Within B3LYP, orthorhombic IrSe$_2$ in Pnma, orthorhombic is found to have a unit cell volume of 494.9 Å³ and a number of formula units Z of 8. Within PET-OMAD-S (machine-learned potential), InGa3Al2N6 in C222 is found to have a unit cell volume of 280.7 Å³ and a number of atoms in the cell of 24. monoclinic CdCsNaO$_2$ in C2/m, monoclinic was studied in MACE-MPA-0 (machine-learned potential), where its unit cell volume equals 401.9 Å³ and its number of formula units Z equals 4. Within vdW-DF2, monoclinic Ge$_2$Os in C2/m, monoclinic is found to have a unit cell volume (Z = 4) of 214.2 Å³. cubic GeO$_4$Si in F$\bar{4}$3m, cubic was studied in PBE+U, where its unit cell volume equals 461.8 Å³ and its number of atoms in the cell equals 24. Within r2SCAN, Ti2CuAl3 in P63/mmc is found to have a unit cell volume of 181.1 Å³ and a number of formula units Z of 2. Within PBEsol, tetragonal As$_2$W in I4/mcm, tetragonal is found to have a unit cell volume of 198.4 Å³, a number of formula units Z of 4 and a volume per atom of 16.53 Å³. Within PBEsol, monoclinic InN$_4$Sc$_3$ in C2/m, monoclinic is found to have a unit cell volume of 183.8 Å³, a number of formula units Z of 2 and a volume per atom of 11.49 Å³. Within EAM (force field), tetragonal AuNi$_2$ in I4/mmm, tetragonal is found to have a unit cell volume (Z = 2) of 78.14 Å³. NaLuTi2O6 in Pmn21 was studied in HSEsol, where its unit cell volume equals 209.8 Å³ and its number of formula units Z equals 2. Within r2SCAN, ZrCu2 in I4/mmm is found to have a unit cell volume (6 atoms) of 91.50 Å³. orthorhombic GeHfV in Fmmm, orthorhombic was studied in PBEsol (remark: doubtful: it relaxed to a cell whose proportions differ from the given one's by over 8%), where its unit cell volume equals 385.7 Å³ and its number of atoms in the cell equals 24. Na3CeSb2Te6 in C2/m was studied in r²SCAN+rVV10, where its unit cell volume (24 atoms) equals 767.3 Å³. Within MACE-MPA-0 (machine-learned potential), Y4AlSb5 in I4/m is found to have a unit cell volume of 586.2 Å³ and a number of atoms in the cell of 20. monoclinic BrGaSe$_3$Zn$_2$ in Pm, monoclinic was studied in r²SCAN+rVV10, where its unit cell volume equals 170.6 Å³ and its number of atoms in the cell equals 7. Within r²SCAN+rVV10, monoclinic Hf$_2$NpSe$_6$ in C2/m, monoclinic is found to have a unit cell volume of 493.0 Å³ and a number of formula units Z of 2. Within PET-OMat-S+D3(BJ) (machine-learned potential), trigonal GaInSb$_2$ in P3m1, trigonal is found to have a unit cell volume of 127.8 Å³ and a number of formula units Z of 1. Within PBE, monoclinic S$_2$Ti in P2$_1$/m, monoclinic is found to have a unit cell volume of 230.9 Å³, a number of formula units Z of 4 and a volume per atom of 19.24 Å³. tetragonal Mo$_5$Nb$_2$W in I4/mmm, tetragonal was studied in PBEsol, where its unit cell volume equals 253.6 Å³ and its number of formula units Z equals 2. Within HSEsol, tetragonal F$_6$NO$_6$PZr$_2$ in I4$_1$md, tetragonal is found to have a unit cell volume (64 atoms) of 1358 Å³. orthorhombic NaAcPb2Se3S in No. 71 was studied in r2SCAN, where its unit cell volume (16 atoms) equals 464.1 Å³ and its volume per atom equals 29.01 Å³. orthorhombic AgPbSn in Fmmm, orthorhombic was studied in LDA, where its unit cell volume equals 569.2 Å³, its number of formula units Z equals 8 and its volume per atom equals 23.72 Å³. Within LDA, tetragonal AsIn$_2$Sb in P$\bar{4}$m2, tetragonal is found to have a unit cell volume of 242.7 Å³, a number of formula units Z of 2 and a volume per atom of 30.33 Å³. orthorhombic CaCoLaNi in Amm2, orthorhombic was studied in PET-OMat-S (machine-learned potential), where its unit cell volume (8 atoms) equals 178.4 Å³.